DFT results

According to r2SCAN, PdAu$_2$Zn$_3$ [P4/mmm, No. 123] has an E$_{hull}$ of 8 meV/atom, a cohesive energy per atom of 2.91 eV/atom, an electronic DOS g(E$_F$) of 0.27 per eV per atom, a Sommerfeld parameter γ from the bare DOS at E$_F$ of 3.84 mJ/(mol K²), a density ρ of 12.78 g/cm3 and a formation energy with SOC of -0.350 eV/atom.